tetragonal Pd<sub>2</sub>BaAs<sub>2</sub> (P4/mmm) by r²SCAN + SOC (remark: The undoped crystal's own electrons and holes change the coefficient by 10 μV/K or more up to 10²¹ per cm³ at 300 K, up to 10²¹ at 600 K and up to 10²¹ at 900 K, and the second set's often at heavier doping and lower temperature too. Those values, of which some even have their sign reversed, hang on the overlap, and on giving electrons and holes the same relaxation time. r2SCAN can close a real gap) -> undoped electrical conductivity over relaxation time along the a axis at 300 K 440 ×10¹⁸ per Ω m s, undoped electrical conductivity over relaxation time along the a axis at 600 K 440 ×10¹⁸ per Ω m s, undoped electrical conductivity over relaxation time along the a axis at 900 K 430 ×10¹⁸ per Ω m s, ratio of c-axis electrical conductivity to relaxation time at 300 K without doping 200 ×10¹⁸ per Ω m s, ratio of c-axis electrical conductivity to relaxation time at 600 K without doping 210 ×10¹⁸ per Ω m s, ratio of c-axis electrical conductivity to relaxation time at 900 K without doping 220 ×10¹⁸ per Ω m s
Ge3SeS2 (P21/m) by r²SCAN + SOC (remark: The undoped crystal's own electrons and holes change the coefficient by 10 μV/K or more up to 10¹⁸ per cm³ at 600 K and up to 10¹⁹ at 900 K, and the second set's often at heavier doping and lower temperature too. Those values, of which some even have their sign reversed, hang on the gap, and on giving electrons and holes the same relaxation time. r2SCAN usually makes a gap too narrow. HSE06 gives these bands a gap of 0.88 eV) -> undoped electrical conductivity over relaxation time along the third principal axis at 300 K 5.9e-06 ×10¹⁸ per Ω m s, undoped electrical conductivity over relaxation time along the third principal axis at 600 K 0.0054 ×10¹⁸ per Ω m s, undoped electrical conductivity over relaxation time along the third principal axis at 900 K 0.075 ×10¹⁸ per Ω m s
orthorhombic HfGeTe<sub>4</sub> (Cmc2<sub>1</sub>) by r²SCAN + SOC (remark: The undoped crystal's own electrons and holes change the coefficient by 10 μV/K or more up to 10¹⁸ per cm³ at 600 K and up to 10¹⁹ at 900 K, and the second set's often at heavier doping and lower temperature too. Those values hang on the gap, and on giving electrons and holes the same relaxation time. r2SCAN usually makes a gap too narrow. HSE06 gives these bands a gap of 0.64 eV) -> ratio of c-axis electrical conductivity to relaxation time at 300 K without doping 0.00076 ×10¹⁸ per Ω m s, ratio of c-axis electrical conductivity to relaxation time at 600 K without doping 0.096 ×10¹⁸ per Ω m s, ratio of c-axis electrical conductivity to relaxation time at 900 K without doping 0.58 ×10¹⁸ per Ω m s
permingeatite (Cu<sub>3</sub>SbSe<sub>4</sub>) by r²SCAN + SOC (remark: The undoped crystal's own electrons and holes change the coefficient by 10 μV/K or more up to 10²¹ per cm³ at 300 K, up to 10²¹ at 600 K and up to 10²¹ at 900 K, and the second set's often at heavier doping and lower temperature too. Those values hang on the overlap, and on giving electrons and holes the same relaxation time. r2SCAN can close a real gap. HSE06 gives these bands no gap) -> relaxation-time-normalized electrical conductivity of the undoped crystal at 300 K 59 ×10¹⁸ per Ω m s, relaxation-time-normalized electrical conductivity of the undoped crystal at 600 K 62 ×10¹⁸ per Ω m s, relaxation-time-normalized electrical conductivity of the undoped crystal at 900 K 67 ×10¹⁸ per Ω m s
tetragonal La<sub>2</sub>H<sub>5</sub> (I4<sub>1</sub>/amd) by r²SCAN + SOC (remark: The undoped crystal's own electrons and holes change the coefficient by 10 μV/K or more up to 10²¹ per cm³ at 300 K, up to 10²¹ at 600 K and up to 10²¹ at 900 K, and the second set's often at heavier doping and lower temperature too. Those values, of which some even have their sign reversed, hang on the overlap, and on giving electrons and holes the same relaxation time. r2SCAN can close a real gap. HSE06 gives these bands no gap) -> relaxation-time-normalized electrical conductivity of the undoped crystal at 300 K 110 ×10¹⁸ per Ω m s, relaxation-time-normalized electrical conductivity of the undoped crystal at 600 K 110 ×10¹⁸ per Ω m s, relaxation-time-normalized electrical conductivity of the undoped crystal at 900 K 110 ×10¹⁸ per Ω m s
AgZn2BO4 (I-42m) by r²SCAN + SOC (remark: The undoped crystal's own electrons and holes change the coefficient by 10 μV/K or more up to 10¹⁹ per cm³ at 900 K, and the second set's often at heavier doping and lower temperature too. Those values hang on the gap, and on giving electrons and holes the same relaxation time. r2SCAN usually makes a gap too narrow. HSE06 gives these bands a gap of 2.09 eV) -> relaxation-time-normalized electrical conductivity of the undoped crystal at 600 K 0.0013 ×10¹⁸ per Ω m s, relaxation-time-normalized electrical conductivity of the undoped crystal at 900 K 0.045 ×10¹⁸ per Ω m s
monoclinic PdSrBaO<sub>3</sub> (C2/m) by r²SCAN + SOC (remark: The undoped crystal's own electrons and holes change the coefficient by 10 μV/K or more up to 10¹⁹ per cm³ at 600 K and up to 10²⁰ at 900 K, and the second set's often at heavier doping and lower temperature too. Those values, of which some even have their sign reversed, hang on the gap, and on giving electrons and holes the same relaxation time. r2SCAN usually makes a gap too narrow. HSE06 gives these bands a gap of 2.01 eV) -> intrinsic conductivity per unit relaxation time (σ/τ) along the best-conducting principal axis at T = 300 K 0.00053 ×10¹⁸ per Ω m s, intrinsic conductivity per unit relaxation time (σ/τ) along the best-conducting principal axis at T = 600 K 0.32 ×10¹⁸ per Ω m s, intrinsic conductivity per unit relaxation time (σ/τ) along the best-conducting principal axis at T = 900 K 3.3 ×10¹⁸ per Ω m s, undoped σ/τ along the second-best conducting axis at 300 K 3.3e-05 ×10¹⁸ per Ω m s, undoped σ/τ along the second-best conducting axis at 600 K 0.013 ×10¹⁸ per Ω m s, undoped σ/τ along the second-best conducting axis at 900 K 0.11 ×10¹⁸ per Ω m s
Ag2CdSiSe4 (I-42m) by r²SCAN + SOC (remark: The undoped crystal's own electrons and holes change the coefficient by 10 μV/K or more up to 10¹⁹ per cm³ at 900 K, and the second set's often at heavier doping and lower temperature too. Those values hang on the gap, and on giving electrons and holes the same relaxation time. r2SCAN usually makes a gap too narrow. HSE06 gives these bands a gap of 1.40 eV) -> undoped electrical conductivity over relaxation time along the a axis at 600 K 0.0027 ×10¹⁸ per Ω m s, undoped electrical conductivity over relaxation time along the a axis at 900 K 0.066 ×10¹⁸ per Ω m s, ratio of c-axis electrical conductivity to relaxation time at 600 K without doping 0.0019 ×10¹⁸ per Ω m s, ratio of c-axis electrical conductivity to relaxation time at 900 K without doping 0.049 ×10¹⁸ per Ω m s
monoclinic RhBr<sub>3</sub> (C2/m) by r²SCAN + SOC (remark: The undoped crystal's own electrons and holes change the coefficient by 10 μV/K or more up to 10¹⁸ per cm³ at 900 K, and the second set's often at heavier doping and lower temperature too. Those values hang on the gap, and on giving electrons and holes the same relaxation time. r2SCAN usually makes a gap too narrow. HSE06 gives these bands a gap of 2.49 eV) -> intrinsic conductivity per unit relaxation time (σ/τ) along the best-conducting principal axis at T = 900 K 0.0024 ×10¹⁸ per Ω m s, undoped σ/τ along the second-best conducting axis at 900 K 0.0017 ×10¹⁸ per Ω m s, undoped electrical conductivity over relaxation time along the third principal axis at 900 K 0.0017 ×10¹⁸ per Ω m s
Cu2HgSiTe3Se (Cm) by r²SCAN + SOC (remark: The undoped crystal's own electrons and holes change the coefficient by 10 μV/K or more up to 10¹⁸ per cm³ at 300 K, up to 10¹⁹ at 600 K and up to 10²⁰ at 900 K, and the second set's often at heavier doping and lower temperature too. Those values, of which some even have their sign reversed, hang on the gap, and on giving electrons and holes the same relaxation time. r2SCAN usually makes a gap too narrow. HSE06 gives these bands a gap of 0.59 eV) -> intrinsic conductivity per unit relaxation time (σ/τ) along the best-conducting principal axis at T = 300 K 0.28 ×10¹⁸ per Ω m s, intrinsic conductivity per unit relaxation time (σ/τ) along the best-conducting principal axis at T = 600 K 1.4 ×10¹⁸ per Ω m s, intrinsic conductivity per unit relaxation time (σ/τ) along the best-conducting principal axis at T = 900 K 3.5 ×10¹⁸ per Ω m s, undoped σ/τ along the second-best conducting axis at 300 K 0.22 ×10¹⁸ per Ω m s, undoped σ/τ along the second-best conducting axis at 600 K 1.2 ×10¹⁸ per Ω m s, undoped σ/τ along the second-best conducting axis at 900 K 2.8 ×10¹⁸ per Ω m s
monoclinic As<sub>2</sub>Te<sub>5</sub> (C2/m) by r²SCAN + SOC (remark: The undoped crystal's own electrons and holes change the coefficient by 10 μV/K or more up to 10²⁰ per cm³ at 300 K, up to 10²⁰ at 600 K and up to 10²¹ at 900 K, and the second set's often at heavier doping and lower temperature too. Those values, of which some even have their sign reversed, hang on the overlap, and on giving electrons and holes the same relaxation time. r2SCAN can close a real gap. HSE06 gives these bands no gap) -> undoped electrical conductivity over relaxation time along the third principal axis at 300 K 2.8 ×10¹⁸ per Ω m s, undoped electrical conductivity over relaxation time along the third principal axis at 600 K 4.1 ×10¹⁸ per Ω m s, undoped electrical conductivity over relaxation time along the third principal axis at 900 K 5.7 ×10¹⁸ per Ω m s
rhombohedral GaSiTe (R-3m) by r²SCAN + SOC (remark: The undoped crystal's own electrons and holes change the coefficient by 10 μV/K or more up to 10¹⁸ per cm³ at 900 K, and the second set's often at heavier doping and lower temperature too. Those values hang on the gap, and on giving electrons and holes the same relaxation time. r2SCAN usually makes a gap too narrow. HSE06 gives these bands a gap of 1.08 eV) -> relaxation-time-normalized electrical conductivity of the undoped crystal at 600 K 0.0048 ×10¹⁸ per Ω m s, relaxation-time-normalized electrical conductivity of the undoped crystal at 900 K 0.095 ×10¹⁸ per Ω m s
orthorhombic OsZrSi (Pnma) by r²SCAN + SOC (remark: The undoped crystal's own electrons and holes change the coefficient by 10 μV/K or more up to 10²⁰ per cm³ at 300 K, up to 10²¹ at 600 K and up to 10²¹ at 900 K, and the second set's often at heavier doping and lower temperature too. Those values, of which some even have their sign reversed, hang on the overlap, and on giving electrons and holes the same relaxation time. HSE06 gives these bands a gap of 0.02 eV) -> undoped electrical conductivity over relaxation time along the a axis at 300 K 11 ×10¹⁸ per Ω m s, undoped electrical conductivity over relaxation time along the a axis at 600 K 21 ×10¹⁸ per Ω m s, undoped electrical conductivity over relaxation time along the a axis at 900 K 34 ×10¹⁸ per Ω m s, ratio of b-axis electrical conductivity to relaxation time at 300 K without doping 10 ×10¹⁸ per Ω m s, ratio of b-axis electrical conductivity to relaxation time at 600 K without doping 21 ×10¹⁸ per Ω m s, ratio of b-axis electrical conductivity to relaxation time at 900 K without doping 34 ×10¹⁸ per Ω m s
γ-InSe (R3m) by HSE06 + SOC -> relaxation-time-normalized electrical conductivity of the undoped crystal at 600 K 5.5e-05 ×10¹⁸ per Ω m s, relaxation-time-normalized electrical conductivity of the undoped crystal at 900 K 0.0038 ×10¹⁸ per Ω m s
Ca3AsN (Pnma) by HSE06 + SOC -> relaxation-time-normalized electrical conductivity of the undoped crystal at 900 K 0.00017 ×10¹⁸ per Ω m s
trigonal BiMg<sub>2</sub>SrSb (P3m1) by r²SCAN + SOC (remark: The undoped crystal's own electrons and holes change the coefficient by 10 μV/K or more up to 10¹⁸ per cm³ at 900 K, and the second set's often at heavier doping and lower temperature too. Those values hang on the gap, and on giving electrons and holes the same relaxation time. r2SCAN usually makes a gap too narrow. HSE06 gives these bands a gap of 0.86 eV) -> undoped electrical conductivity over relaxation time along the a axis at 600 K 0.0046 ×10¹⁸ per Ω m s, undoped electrical conductivity over relaxation time along the a axis at 900 K 0.11 ×10¹⁸ per Ω m s, ratio of c-axis electrical conductivity to relaxation time at 600 K without doping 0.0016 ×10¹⁸ per Ω m s, ratio of c-axis electrical conductivity to relaxation time at 900 K without doping 0.040 ×10¹⁸ per Ω m s
BaSrMgSb2 (Cmc21) by r²SCAN + SOC (remark: The undoped crystal's own electrons and holes change the coefficient by 10 μV/K or more up to 10¹⁸ per cm³ at 900 K, and the second set's often at heavier doping and lower temperature too. Those values hang on the gap, and on giving electrons and holes the same relaxation time. r2SCAN usually makes a gap too narrow. HSE06 gives these bands a gap of 0.86 eV) -> undoped electrical conductivity over relaxation time along the a axis at 600 K 0.0046 ×10¹⁸ per Ω m s, undoped electrical conductivity over relaxation time along the a axis at 900 K 0.093 ×10¹⁸ per Ω m s, ratio of b-axis electrical conductivity to relaxation time at 600 K without doping 0.0013 ×10¹⁸ per Ω m s, ratio of b-axis electrical conductivity to relaxation time at 900 K without doping 0.025 ×10¹⁸ per Ω m s, ratio of c-axis electrical conductivity to relaxation time at 600 K without doping 0.0026 ×10¹⁸ per Ω m s, ratio of c-axis electrical conductivity to relaxation time at 900 K without doping 0.047 ×10¹⁸ per Ω m s
monoclinic Ge<sub>3</sub>As<sub>2</sub>P (C2/m) by r²SCAN + SOC (remark: The undoped crystal's own electrons and holes change the coefficient by 10 μV/K or more up to 10¹⁸ per cm³ at 600 K and up to 10¹⁹ at 900 K, and the second set's often at heavier doping and lower temperature too. Those values hang on the gap, and on giving electrons and holes the same relaxation time. r2SCAN usually makes a gap too narrow. HSE06 gives these bands a gap of 0.98 eV) -> relaxation-time-normalized electrical conductivity of the undoped crystal at 600 K 0.013 ×10¹⁸ per Ω m s, relaxation-time-normalized electrical conductivity of the undoped crystal at 900 K 0.21 ×10¹⁸ per Ω m s
SrYCuSe3 (Cmcm) by HSE06 + SOC -> relaxation-time-normalized electrical conductivity of the undoped crystal at 900 K 5.4e-05 ×10¹⁸ per Ω m s
orthorhombic Sr<sub>2</sub>LiGe<sub>3</sub> (Fmmm) by HSE06 + SOC -> ratio of c-axis electrical conductivity to relaxation time at 300 K without doping 36 ×10¹⁸ per Ω m s, ratio of c-axis electrical conductivity to relaxation time at 600 K without doping 36 ×10¹⁸ per Ω m s, ratio of c-axis electrical conductivity to relaxation time at 900 K without doping 36 ×10¹⁸ per Ω m s
orthorhombic ZnSiAsP (I2<sub>1</sub>2<sub>1</sub>2<sub>1</sub>) by HSE06 + SOC -> relaxation-time-normalized electrical conductivity of the undoped crystal at 900 K 0.00012 ×10¹⁸ per Ω m s
hexagonal Mo<sub>3</sub>WS<sub>8</sub> (P-6m2) by r²SCAN + SOC (remark: The undoped crystal's own electrons and holes change the coefficient by 10 μV/K or more up to 10¹⁸ per cm³ at 900 K, and the second set's often at heavier doping and lower temperature too. Those values hang on the gap, and on giving electrons and holes the same relaxation time. r2SCAN usually makes a gap too narrow) -> undoped electrical conductivity over relaxation time along the a axis at 600 K 0.00078 ×10¹⁸ per Ω m s, undoped electrical conductivity over relaxation time along the a axis at 900 K 0.033 ×10¹⁸ per Ω m s
tetragonal Pt<sub>3</sub>Sb (I4/mmm) by r²SCAN + SOC (remark: The undoped crystal's own electrons and holes change the coefficient by 10 μV/K or more up to 10²¹ per cm³ at 300 K, up to 10²¹ at 600 K and up to 10²¹ at 900 K, and the second set's often at heavier doping and lower temperature too. Those values, of which some even have their sign reversed, hang on the overlap, and on giving electrons and holes the same relaxation time. HSE06 gives these bands no gap) -> relaxation-time-normalized electrical conductivity of the undoped crystal at 300 K 57 ×10¹⁸ per Ω m s, relaxation-time-normalized electrical conductivity of the undoped crystal at 600 K 57 ×10¹⁸ per Ω m s, relaxation-time-normalized electrical conductivity of the undoped crystal at 900 K 59 ×10¹⁸ per Ω m s
orthorhombic PdMg<sub>2</sub>O<sub>4</sub> (Imma) by r²SCAN + SOC (remark: The undoped crystal's own electrons and holes change the coefficient by 10 μV/K or more up to 10¹⁹ per cm³ at 900 K, and the second set's often at heavier doping and lower temperature too. Those values hang on the gap, and on giving electrons and holes the same relaxation time. r2SCAN usually makes a gap too narrow. HSE06 gives these bands a gap of 2.47 eV) -> relaxation-time-normalized electrical conductivity of the undoped crystal at 600 K 0.00037 ×10¹⁸ per Ω m s, relaxation-time-normalized electrical conductivity of the undoped crystal at 900 K 0.021 ×10¹⁸ per Ω m s
orthorhombic SnCdSbP (I2<sub>1</sub>2<sub>1</sub>2<sub>1</sub>) by HSE06 + SOC -> undoped electrical conductivity over relaxation time along the a axis at 300 K 0.0027 ×10¹⁸ per Ω m s, undoped electrical conductivity over relaxation time along the a axis at 600 K 0.12 ×10¹⁸ per Ω m s, undoped electrical conductivity over relaxation time along the a axis at 900 K 0.54 ×10¹⁸ per Ω m s, ratio of b-axis electrical conductivity to relaxation time at 300 K without doping 0.0022 ×10¹⁸ per Ω m s, ratio of b-axis electrical conductivity to relaxation time at 600 K without doping 0.11 ×10¹⁸ per Ω m s, ratio of b-axis electrical conductivity to relaxation time at 900 K without doping 0.48 ×10¹⁸ per Ω m s
orthorhombic GaCd<sub>2</sub>AgS<sub>4</sub> (Pmn2<sub>1</sub>) by r²SCAN + SOC -> relaxation-time-normalized electrical conductivity of the undoped crystal at 900 K 0.00039 ×10¹⁸ per Ω m s
BaCuAs (P-6m2) by r²SCAN + SOC (remark: The undoped crystal's own electrons and holes change the coefficient by 10 μV/K or more up to 10¹⁸ per cm³ at 300 K, up to 10¹⁹ at 600 K and up to 10²⁰ at 900 K, and the second set's often at heavier doping and lower temperature too. Those values hang on the gap, and on giving electrons and holes the same relaxation time. r2SCAN usually makes a gap too narrow. HSE06 gives these bands a gap of 0.55 eV) -> undoped electrical conductivity over relaxation time along the a axis at 300 K 0.35 ×10¹⁸ per Ω m s, undoped electrical conductivity over relaxation time along the a axis at 600 K 4.1 ×10¹⁸ per Ω m s, undoped electrical conductivity over relaxation time along the a axis at 900 K 11 ×10¹⁸ per Ω m s, ratio of c-axis electrical conductivity to relaxation time at 300 K without doping 0.090 ×10¹⁸ per Ω m s, ratio of c-axis electrical conductivity to relaxation time at 600 K without doping 1.0 ×10¹⁸ per Ω m s, ratio of c-axis electrical conductivity to relaxation time at 900 K without doping 2.7 ×10¹⁸ per Ω m s
wurtzite AlSb (P63mc) by HSE06 + SOC -> undoped electrical conductivity over relaxation time along the a axis at 900 K 0.0020 ×10¹⁸ per Ω m s, ratio of c-axis electrical conductivity to relaxation time at 900 K without doping 0.0013 ×10¹⁸ per Ω m s
CuMo2SbO8 (C2/c, No. 15) by r²SCAN + SOC (remark: The undoped crystal's own electrons and holes change the coefficient by 10 μV/K or more up to 10¹⁹ per cm³ at 600 K and up to 10²⁰ at 900 K, and the second set's often at heavier doping and lower temperature too. Those values, of which some even have their sign reversed, hang on the gap, and on giving electrons and holes the same relaxation time. r2SCAN usually makes a gap too narrow. HSE06 gives these bands a gap of 1.51 eV; The holes are so heavy that they may hop rather than move in bands, which the calculation assumes) -> intrinsic conductivity per unit relaxation time (σ/τ) along the best-conducting principal axis at T = 600 K 0.021 ×10¹⁸ per Ω m s, intrinsic conductivity per unit relaxation time (σ/τ) along the best-conducting principal axis at T = 900 K 0.29 ×10¹⁸ per Ω m s, undoped σ/τ along the second-best conducting axis at 600 K 0.0091 ×10¹⁸ per Ω m s, undoped σ/τ along the second-best conducting axis at 900 K 0.13 ×10¹⁸ per Ω m s
monoclinic Cu<sub>3</sub>POSe<sub>3</sub> (Cm) by r²SCAN + SOC (remark: The undoped crystal's own electrons and holes change the coefficient by 10 μV/K or more up to 10¹⁸ per cm³ at 600 K and up to 10¹⁹ at 900 K, and the second set's often at heavier doping and lower temperature too. Those values, of which some even have their sign reversed, hang on the gap, and on giving electrons and holes the same relaxation time. r2SCAN usually makes a gap too narrow. HSE06 gives these bands a gap of 1.28 eV) -> relaxation-time-normalized electrical conductivity of the undoped crystal at 300 K 7.8e-05 ×10¹⁸ per Ω m s, relaxation-time-normalized electrical conductivity of the undoped crystal at 600 K 0.027 ×10¹⁸ per Ω m s, relaxation-time-normalized electrical conductivity of the undoped crystal at 900 K 0.25 ×10¹⁸ per Ω m s
Ag2ZnGeS4 (Pmn21) by r²SCAN + SOC (remark: The undoped crystal's own electrons and holes change the coefficient by 10 μV/K or more up to 10¹⁸ per cm³ at 900 K, and the second set's often at heavier doping and lower temperature too. Those values hang on the gap, and on giving electrons and holes the same relaxation time. r2SCAN usually makes a gap too narrow. HSE06 gives these bands a gap of 1.89 eV) -> relaxation-time-normalized electrical conductivity of the undoped crystal at 900 K 0.0042 ×10¹⁸ per Ω m s
AgAuTeSe3 (P21/m) by r²SCAN + SOC (remark: The undoped crystal's own electrons and holes change the coefficient by 10 μV/K or more up to 10¹⁹ per cm³ at 300 K, up to 10²⁰ at 600 K and up to 10²⁰ at 900 K, and the second set's often at heavier doping and lower temperature too. Those values hang on the overlap, and on giving electrons and holes the same relaxation time. r2SCAN can close a real gap. HSE06 gives these bands a gap of 0.28 eV) -> intrinsic conductivity per unit relaxation time (σ/τ) along the best-conducting principal axis at T = 300 K 2.2 ×10¹⁸ per Ω m s, intrinsic conductivity per unit relaxation time (σ/τ) along the best-conducting principal axis at T = 600 K 4.8 ×10¹⁸ per Ω m s, intrinsic conductivity per unit relaxation time (σ/τ) along the best-conducting principal axis at T = 900 K 8.5 ×10¹⁸ per Ω m s, undoped σ/τ along the second-best conducting axis at 300 K 1.8 ×10¹⁸ per Ω m s, undoped σ/τ along the second-best conducting axis at 600 K 3.9 ×10¹⁸ per Ω m s, undoped σ/τ along the second-best conducting axis at 900 K 7.3 ×10¹⁸ per Ω m s